First-principles data

r2SCAN+rVV10 predicts that Ba2Bi4Sb [I4/mmm, no. 139] has an energy above hull of 140 meV/atom, a cohesive energy of 3.07 eV/atom, a states at Fermi level of 0.62 per eV per atom, an unenhanced Sommerfeld coefficient of 10.22 mJ/(mol K²), a density of 8.04 g/cm³ and a formation energy with spin-orbit coupling of -0.607 eV/atom.